Simulation summary

Formula	Symmetry	Case	Theory	Remark	Result
InZr6Sc	P4/mmm	-	r²SCAN	-	hyperbolic bandwidth 0.00 eV; average imaginary part of the interband relative permittivity (800–2500 nm) 51
Sn2BeMgP4	I-4	-	r²SCAN	-	band-gap shift per unit pressure 31.4 meV/GPa; calculated V(dE_g/dV) -2.20 eV; calculated logarithmic volume derivative of the minimum direct bandgap -2.32 eV; bulk modulus B 70.1 GPa
wurtzite aluminum nitride	-	Ca-on-Al substitution next to a Hf-on-Al substitution (Ca_{Al}–Hf_{Al})	PBE0	-	binding energy of the complex (Ca_{Al}• + Hf_{Al}• -> (Ca_{Al}–Hf_{Al})••, > 0 is attractive) -0.09 eV; binding energy of the complex (Ca_{Al}× + Hf_{Al}• -> (Ca_{Al}–Hf_{Al})•, > 0 is attractive) 0.21 eV; binding energy of the complex (Ca_{Al}′ + Hf_{Al}• -> (Ca_{Al}–Hf_{Al})×, > 0 is attractive) 0.61 eV; binding energy of the complex (Ca_{Al}′ + Hf_{Al}× -> (Ca_{Al}–Hf_{Al})′, > 0 is attractive) 0.21 eV
Pd2USi2	I4/mmm	-	r²SCAN	-	R at 589 nm 50.45 %; refractive index at 589 nm 2.549; k at 589 nm 2.825; refractive index at 193 nm 2.172; k at 193 nm 2.027
Ti4InSn	C2/m	-	r²SCAN	-	unscreened Drude plasma energy 3.36 eV; unscreened plasma energy (minimum over polarisation directions) 1.88 eV; energy of the lowest plasmon mode 15.73 eV; solar absorptance α_s (opaque) 45 %; daylight transmission at 10 nm thickness 22 %; hyperbolic bandwidth 0.00 eV
Pm-3m YZn(110) on Fm-3m PbTe(100)	-	-	r²SCAN+rVV10	-	smallest cross-interface atomic separation 2.66 angstrom
GaAgMg2Ba	I4mm	-	r²SCAN	-	B_0 39 GPa
hexagonal BN(0001) covered by PdAs2(111)	-	-	r²SCAN+rVV10	this method failed a lab check: work of separation	W_sep 0.40 J/m2
Al13Fe9Ge2	C2/m	u: 7.2, double counting: fixed, bands: pbesol, kelvin: 600	PBEsol+DMFT at 600 K with U = 7.2 eV and a fixed double counting	-	share of the density of states projected onto magnetic ions at the poorer gap edge in dynamical mean-field theory (0 if there is no gap or a wide band sets it) 0.00 %
Cd4SSe2Te	Pmm2	-	PET-OMAD-S (machine-learned potential)	-	lowest zone-center optical phonon frequency (negative if imaginary) 30.59 cm^-1; Tr(κ_L)/3 at 300 K 4.105 W/m·K; κ_l,avg (300 K, no isotope scattering) 4.166 W/m·K
CrGaZnO4	Imma	-	r²SCAN+U	-	energy above the ground-state hull 4 meV atom⁻¹; calculated density 5.76 g/cm^3
orthorhombic zinc tin nitride	Pna21	-	r²SCAN	-	electron effective mass along c 0.080 m_0; electron effective mass along b 0.084 m_0; electron m* (∥ a) 0.086 m_0
Bi2Ag4O5	Pnna	conduction-band electrons	r²SCAN + SOC	-	thermoelectric power at 900 K and a carrier density of 1e+18 cm⁻³ -710 μV K⁻¹; thermoelectric power at 900 K and a carrier density of 1e+19 cm⁻³ -512 μV K⁻¹; thermoelectric power at 900 K and a carrier density of 1e+20 cm⁻³ -314 μV K⁻¹; thermoelectric power at 900 K and a carrier density of 1e+21 cm⁻³ -118 μV K⁻¹
RbFeInCl6	C2	-	HSE06	-	calculated energy gap 3.5 eV
Sc4AgZn3	R-3m	-	r²SCAN	-	mean Bader atomic volume of scandium 12.3 Å³; mean Bader atomic volume of silver 27.7 Å³; mean Bader atomic volume of zinc 24.7 Å³
CuCeNa2Cl8	P-1	-	HSE06	-	magnitude of the largest Cu magnetic moment within atomic spheres 0.67 μB
Pd5RhLa6	Immm	-	r²SCAN	-	formation enthalpy -0.8 eV per atom
ordered Rb0.5K0.5HgAs	P-3m1	-	r²SCAN+rVV10	-	phonon band center 96 cm^-1; Debye characteristic temperature from the first moment of the phonon spectrum 184 K; largest phonon DOS gap 12 cm^-1; vibrational zero-point energy 17.9 meV atom⁻¹; specific heat c_v at 298 K 0.217 kJ/(kg K)
Ni2NbTi3	Fmm2	-	PBEsol	-	B_0 167 GPa
OsK2COBr5	Pnma	-	r²SCAN+rVV10	-	3p-projected electron count per K site in the occupied bands 6.0; normalized first moment of the occupied K 3p projected density of states about the VBM -12.82 eV; 5d-projected electron count per Os site in the occupied bands 6.4; normalized first moment of the occupied Os 5d projected density of states about the VBM -2.61 eV; 2p-projected electron count per C site in the occupied bands 2.2; normalized first moment of the occupied C 2p projected density of states about the VBM -6.02 eV
In2PtLi	Fm-3m	-	r²SCAN	-	interband part of Im ε(ω) at a photon energy of 0.5 eV 23; interband part of Im ε(ω) at a photon energy of 0.75 eV 10; interband part of Im ε(ω) at a photon energy of 1 eV 7.3; interband part of Im ε(ω) at a photon energy of 1.25 eV 6.9; interband part of Im ε(ω) at a photon energy of 1.5 eV 6.3; interband part of Im ε(ω) at a photon energy of 2 eV 8.7
LaAg7Zn5	Imm2	-	r²SCAN	-	interband part of Im ε(ω) at a photon energy of 0.5 eV 123; interband part of Im ε(ω) at a photon energy of 0.75 eV 77; interband part of Im ε(ω) at a photon energy of 1 eV 55; interband part of Im ε(ω) at a photon energy of 1.25 eV 33; interband part of Im ε(ω) at a photon energy of 1.5 eV 21; interband part of Im ε(ω) at a photon energy of 2 eV 12
AgYS2	P2/m	-	r²SCAN	-	ε(0) 16
NiCo2Fe8	C2/m	-	r²SCAN	-	mean Bader atomic volume of iron 11.4 Å³; mean Bader atomic volume of cobalt 11.7 Å³; mean Bader atomic volume of nickel 12.4 Å³
Y2LaP3	Immm	-	r²SCAN	-	reflectivity (450 nm) 34 %; reflectivity (550 nm) 33 %; reflectivity (633 nm) 35 %; reflectivity (650 nm) 36 %
ordered Ge0.125Si0.875O2	P3121	neutral Ge vacancy (V_{Ge}), Ge-rich conditions	r²SCAN	-	defect formation energy 10.9 eV
GaSr6N5	P63/mcm	-	HSE06	-	calculated energy gap 1.2 eV
PtFe5Mn2	P4mm	-	PBEsol	-	average volume per atom 12 Å³/atom
NbPtPd4	Cmmm	neutral Pt vacancy, 36-atom cell, from the pure elements	PBEsol	-	defect formation energy 2.0 eV
Al9Pd2Y3	Immm	-	r²SCAN	-	unscreened Drude plasma energy 3.00 eV; unscreened plasma energy (minimum over polarisation directions) 2.49 eV; energy of the lowest plasmon mode 14.84 eV; solar absorptance α_s (opaque) 41 %; daylight transmission at 10 nm thickness 18 %; hyperbolic bandwidth 0.00 eV
orthorhombic SnTi3	-	(110) facet, 15.0 Å thick film	HSE06	-	calculated energy gap 0.0 eV
Hf2TiNi9	P4/mmm	-	r²SCAN	-	EFG V_zz (Ti) -0.04 ×10²¹ V/m²